Calculated properties

MgZnSc$_3$SbS$_8$ [R3m], temperature: 300, bands: hse06, doping: 20 by Boltzmann transport with scattering in proportion to the density of states (r²SCAN's bands fitted to HSE06's, without spin-orbit coupling) => Seebeck coefficient with 10²⁰ electrons per cm³ at 300 K, with scattering in proportion to the density of states -29 μV/K, Seebeck coefficient with 10²⁰ holes per cm³ at 300 K, with scattering in proportion to the density of states 219 μV/K